Crystal	Space group	Theory	Remark	Result
KYBe2F8	I-4m2	HSE06	-	magnetic moment per formula unit 0.00 μB
orthorhombic Sc$_2$ZrTaN$_5$	Pbam, orthorhombic	r2SCAN	-	total spin moment 0.00 μB/formula unit
tetragonal BeSnSb$_2$	I-42d, tetragonal	r2SCAN+rVV10	-	magnetic moment per formula unit 0.00 μB
orthorhombic MnAl$_2$Ge	Cmcm, orthorhombic	SCAN+rVV10	other calculations of this phase find no net moment	net moment per formula unit 0.83 μB
BaSr2NiS3O	C2/c	PBEsol	another spin order may be lower	magnetic moment 1.99 μB/formula unit
rhombohedral ZrP$_2$O$_6$	R-3, rhombohedral	vdW-DF3-opt2	-	net magnetic moment 0.00 μB per formula unit
tetragonal Ba$_2$AgTaO$_5$	P4/mmm, tetragonal	r2SCAN	-	magnetic moment per formula unit 0.00 μB
cubic SrCu$_3$Ge$_4$O$_{12}$	Im-3, cubic	r2SCAN+U	-	magnetic moment 3.0 μB/formula unit
monoclinic Mg$_2$Mn(CN$_2$)$_3$	C2/m, monoclinic	r2SCAN	-	magnetic moment 0.00 μB/formula unit
BaPd2Sn	P63/mmc	r2SCAN	-	magnetic moment 0.00 μB/formula unit
orthorhombic Zr$_2$Ti$_2$CrN$_5$	Immm, orthorhombic	PBEsol	another spin order may be lower	net magnetic moment 2.64 μB/formula unit
triclinic CsPr(CO$_3$)$_2$	P-1, triclinic	r2SCAN+rVV10	4f moments left out	total spin moment 0.00 μB per formula unit
L21 MnRh$_2$Ge	-	LAK	-	net magnetic moment 5.04 μB per formula unit
Sr7Al16GeSi16O64	P1	r2SCAN	-	net magnetic moment 0.00 μB per formula unit
orthorhombic mercury(II) chloride (HgCl$_2$)	Pnma, orthorhombic	rev-vdW-DF2	-	net magnetic moment 0.00 μB per formula unit
trigonal EuZnIO$_6$	P312, trigonal	r2SCAN	-	total magnetic moment 6.00 μB/formula unit